SiGe11 [P3m1, #156]; PET-MAD-S 1.6 (machine-learned potential); cell volume V: 272.6 Å³; number of atoms in the cell: 12; volume per atom: 22.72 Å³
indium gallium sulfide InGaS3 [P63/mmc, #194]; PBEsol; unit cell volume: 210.8 Å³; number of formula units Z: 2
lithium zinc thiophosphate [I-4, #82]; r2SCAN; unit-cell volume: 298.9 Å³; number of formula units Z: 2; volume per atom: 21.35 Å³
K2PI5 [I4mm, #107]; mBEEF; cell volume: 711.1 Å³; number of atoms in the cell: 16
Cd2AuScTe4 [R-3m]; r2SCAN; cell volume V (hexagonal axes, Z = 3): 832.1 Å³; volume per atom: 34.67 Å³
Ca4AlTi3Si4O19F [P-1, #2]; r2SCAN; cell volume (64 atoms): 725.1 Å³
Cr2GaC [P63/mmc]; r2SCAN+D4; cell volume V (8 atoms): 93.84 Å³
RbNaCdF6 [P312]; PET-MAD-S 1.6 (machine-learned potential); volume of the unit cell (9 atoms): 172.4 Å³; volume per atom: 19.15 Å³